Calculated properties

At the DFT-PBEsol level, NiAgCu$_3$Al$_2$ (space group Cm) (remark: doubtful: the cell and its end members may not have kept one structure) shows an enthalpy of mixing ΔH$_{mix}$ from the C2/m end members Ag$_2$Cu$_3$Al$_2$ and Ni$_2$Cu$_3$Al$_2$ of 17.86 meV atom⁻¹.
According to r2SCAN+rVV10, TiP$_2$Se$_6$ (space group R3) (300 K) has a cubic anharmonicity of the forces at classical thermal amplitudes as a percentage of the harmonic term of 17, a % of heat-carrying phonon scattering from 4ph processes of 6 and a coherences' conductivity κ$_C$ as a percentage of total lattice thermal conductivity of 1.
According to DFT-r2SCAN, Gd2Ge2O7 (space group P1) has a mass density of 6.63 g/cc, a formation energy with respect to competing phases of 8 meV atom⁻¹ and a cohesive energy of the solid of 6.02 eV atom⁻¹. In the lab, Gd2Ge2O7 (phase not stated) shows a density of 6.7 g/cm³.
According to DFT-r2SCAN, geikielite (magnesium titanium trioxide) has a c$_v$ at 298 K of 0.754 J/g·K.
At the DFT-r2SCAN level, K2Ca2(CO3)3 (space group R3) shows a C$_{15}$ of -0.6 GPa.
At the DFT-r2SCAN level, PdAu4 (space group C2/m) shows an interband contribution to ε$_2$ at 0.5 eV of 38, an interband contribution to ε$_2$ at 0.75 eV of 17, an interband contribution to ε$_2$ at 1 eV of 8.9, an interband contribution to ε$_2$ at 1.25 eV of 10, an interband contribution to ε$_2$ at 1.5 eV of 12 and an interband contribution to ε$_2$ at 2 eV of 13.
According to DFT-r2SCAN, a RbNbW$_2$O$_9$(110) slab (space group Cmm2) has a VBM depth below vacuum of 6.61 eV.
According to PET-OMAD-S (machine-learned potential), ordered W$_{0.5}$Mo$_{0.5}$Ru$_2$Cu (space group Amm2) has a lowest optical phonon frequency at Γ (imaginary shown as negative) of 81.93 1/cm.
According to DFT-r2SCAN, Ba$_3$LaB$_{24}$ (space group P4/mmm) has a d$_{NN}$(B–B) of 1.67 angstrom, a nearest-neighbour La–B distance of 3.08 angstrom and a nearest-neighbour Ba–B distance of 3.11 angstrom.
At the DFT-r2SCAN level, BaEu$_2$V$_2$O$_8$ (space group R$\bar{3}$m) shows an electron effective mass of 2.50 m0.
According to DFT-r2SCAN, CaFe$_3$O$_4$ (space group R$\bar{3}$c) has a largest atomic spin magnetic moment of 3.610 μB.
At the r2SCAN+D3(BJ) level, the (010) surface of Cu2HgSiS3Se (space group Cm) (11.6 Å film) shows a surface energy σ of 0.69 J m-2.
According to DFT-r2SCAN, ZrCo2Sn2 (space group Pmmn) has an average QTAIM atomic volume of Zr of 14.3 Å3, an average QTAIM atomic volume of Co of 15.3 Å3 and an average QTAIM atomic volume of Sn of 21.7 Å3.
At the r2SCAN with spin–orbit coupling level, C12H8CuIN2 (space group P-1) shows a r2SCAN E$_g$ w/ SOC of 0.90 eV.
According to DFT-r2SCAN, a titanium aluminium carbide 312(10$\bar{1}$0) slab (space group P6$_3$/mmc) (TiC-terminated, with TiC beneath) has an E$_{vac}$ − E$_F$ of 4.09 eV.
At the r2SCAN+U level, NiO6TeTi (space group P-31c) (remark: without LO-TO splitting) shows a highest-frequency Γ mode without LO–TO splitting of 725 1/cm.
According to DFT-r2SCAN, Lu2Hf2O7 (space group C2/m) has an effective mass of holes at 36° to the a-axis of 1.1 m0, a hole effective mass at 36° from the normal to the ab plane of 3.3 m0 and a m*$_h$,b of 5.4 m0.
At the r2SCAN+rVV10 level, K$_2$Zn$_2$MnTe$_4$ (space group C2/m) shows a m*$_h$,b of 0.20 m0 and a hole eff. mass (25° from [101]) of 41 m0.
At the DFT-r2SCAN level, PrZn$_2$PN$_4$ (space group I$\bar{4}$2m) shows an electron density-of-states effective mass of 0.32 m0, an effective conduction band density of states (300 K) of 4.5e+18 per cm³, an energy separation between the two lowest conduction bands of 1.01 eV, a hole effective mass m$_p$* of 0.88 m0, a m*$_{DOS}$,h of 1.4 m0 and a VB effective density of states at 300 K of 4.2e+19 per cm³.
At the DFT-r2SCAN level, Nd$_2$MgRuO$_6$ (space group P2$_1$/c) shows an electron density-of-states effective mass of 7.9 m0, an effective conduction band density of states (300 K) of 5.6e+20 per cm³, a ΔE to next CB (same spin) of 0.00 eV, an energy of the opposite-spin conduction band minimum above the CBM of 1.87 eV, a hole effective mass m$_p$* of 4.3 m0 and a m*$_{DOS}$,h of 8.1 m0.
At the DFT-r2SCAN level, xenotime-type scandium(III) phosphate shows a main component V$_{zz}$ of the EFG tensor at O of 8.83 ×10²¹ V/m², an O quadrupolar asymmetry parameter η$_Q$ of 0.31, an O quadrupolar coupling magnitude of 5.46 MHz and a highest zero-field quadrupole resonance frequency of the O nuclei of 1.61 MHz.
At the DFT-PBEsol level, Fr2Cs3RbH6 (space group Cm) shows an average volume per atom of 30.3 Å3/atom.
According to PET-MAD-S 1.6 (machine-learned potential), V$_8$Hg (space group I4/mmm) has an average volume per atom of 14.1 Å3/atom.
According to DFT-HSE06, CoMn(PO4)2 (space group P1) has a calculated minimum vertical gap between the valence and conduction bands of 2.19 eV.
According to DFT-r2SCAN, CoRu on amorphous HfO2 (remark: a learned potential made the glass) has a vacuum work function of the electrode cleaved from the insulator of 4.47 eV and an unrelaxed interfacial separation energy per unit area of 1.97 J m-2.
At the r2SCAN+U level, Na$_5$MnZr$_2$F$_{15}$ (space group Cmcm) shows a main component V$_{zz}$ of the EFG tensor at Mn of -4.63 ×10²¹ V/m², a Mn quadrupolar asymmetry parameter η$_Q$ of 0.71, a Mn quadrupolar coupling magnitude of 37.0 MHz, a highest zero-field quadrupole resonance frequency of the Mn nuclei of 10.3 MHz, a main component V$_{zz}$ of the EFG tensor at Zr of 2.93 ×10²¹ V/m² and a Zr quadrupolar asymmetry parameter η$_Q$ of 0.77.
At the r2SCAN+rVV10 level, Rh$_2$Ge$_3$Te$_3$ (space group Cc) shows a modulus of elasticity in shear of 43 GPa and an elastic modulus (E) of 112 GPa.
At the DFT-r2SCAN level, Ti$_2$CrIr$_2$PdAl$_2$ (space group P$\bar{4}$m2) shows a density of electronic states at ε$_F$ of 0.44 per eV per atom.
At the DFT-r2SCAN level, V$_6$WGe (space group Amm2) shows a N(E) within ~0.4 eV of E$_F$ of 0.980 states/eV per atom.
At the DFT-r2SCAN level, Mn$_2$AlSi (space group I4/mmm) shows an interband contribution to ε$_2$ at 0.5 eV of 36, an interband contribution to ε$_2$ at 0.75 eV of 21, an interband contribution to ε$_2$ at 1 eV of 23, an interband contribution to ε$_2$ at 1.25 eV of 25, an interband contribution to ε$_2$ at 1.5 eV of 23 and an interband contribution to ε$_2$ at 2 eV of 21.
At the DFT-HSE06 level, KYb(BH$_4$)$_4$ (space group C2/c) shows a high-frequency dielectric constant of 2.28, a refractive index of 1.51, a birefringence δ of 0.002, a reflectance in the transparent region below the gap of 0.041 and an electronic contribution to the polarizability of 17.7 Å³ per formula unit.
At the DFT-r2SCAN level, K$_2$Bi(IO$_3$)$_5$ (space group Aem2) shows a main component V$_{zz}$ of the EFG tensor at Bi of -8.71 ×10²¹ V/m², a Bi quadrupolar asymmetry parameter η$_Q$ of 0.64, a Bi quadrupolar coupling magnitude of 88.9 MHz and a highest zero-field quadrupole resonance frequency of the Bi nuclei of 14.3 MHz.